Formula & Space group & Case & Method & Vacuum work function [eV] \\
\hline
Cr3GaC & Pm-3m & (111) surface, ending in half a plane of C over Cr3Ga & DFT-r2SCAN & 4.92 \\
Ca5Ga3 (101) & I4/mcm, tetragonal & outermost layer a half-occupied layer of Ca, subsurface Ca and Ga & DFT-r2SCAN & 2.76 \\
Zn7Al (100) & I4/mmm, tetragonal & 7.7 Å film & r2SCAN+D3(BJ) & 4.52 \\
ScOs2Si2 (001) & I4/mmm, tetragonal & - & DFT-r2SCAN & 3.13 \\
Nb4CoSi (102) & P4/mcc, tetragonal & no spin & DFT-r2SCAN & 3.81 \\
MgIn2Sn (100) & P4mm, tetragonal & outermost layer InSn, subsurface MgIn & DFT-r2SCAN & 4.09 \\
Cu2CdGeSe3S (010) & Cm, monoclinic & outermost layer a half-occupied layer of CuSe, subsurface CuSe & DFT-r2SCAN & 5.52 \\
MgNi2Ga & P4/mmm & (110) surface, 8.3 Å film & DFT-r2SCAN & 4.27 \\
MgAuCu2 (100) & I4/mmm, tetragonal & 7.7 Å film & HSEsol+SOC & 4.06 \\
Sc3Mg2 & P4/mmm & (100) surface, ending in ScMg (out of ScMg4) over 5 Sc & DFT-r2SCAN & 3.26 \\
NiZn4 (121) & I4/m, tetragonal & outermost layer NiZn4, subsurface NiZn4 & DFT-r2SCAN & 4.67 \\
Pt5AgSi (113) & P4/mmm, tetragonal & - & DFT-r2SCAN & 5.23 \\
Sr3Ir (010) & Pnma, orthorhombic & - & r2SCAN+rVV10 & 2.62 \\
Cu2GaF6 (101) & Pnnm, orthorhombic & outermost layer F, subsurface CuF & DFT-r2SCAN & 5.57 \\
Ba3Au2Sn3 (130) & Cmcm, orthorhombic & - & DFT-PBEsol & 3.03 \\
Sc3RuPt2 & - & (10-10) slab, about 12 Å thick ({211} on the underlying cubic axes), with Ir for the outermost Pt & DFT-PBEsol & 3.66 \\
Ti2GeSi3 (110) & C222_1, orthorhombic & outermost layer 2 Si, subsurface 2 Ti & DFT-r2SCAN & 4.33 \\
Gd2MnIrB4 (101) & P2_1/m, monoclinic & - & r2SCAN+rVV10 & 2.84 \\
Sc4ZrO (301) & C2/c, monoclinic & outermost layer Sc4ZrO, subsurface Sc4ZrO & DFT-r2SCAN & 3.14 \\
Yb2MgSi2 & P4/mbm & (110) surface, ending in Yb over Si & DFT-r2SCAN & 2.71 \\
Ba3FeNb2O9 & P-3m1 & (001) surface & DFT-r2SCAN & 2.27 \\
Heusler HfNi2Ga (110) & - & 4.2 Å film & AM05 & 3.62 \\
B11 ZrAg (001) & P4/nmm, tetragonal & - & DFT-r2SCAN & 4.21 \\
ThPt4Si & P6/mmm & (11-20) surface & DFT-PBEsol & 4.58 \\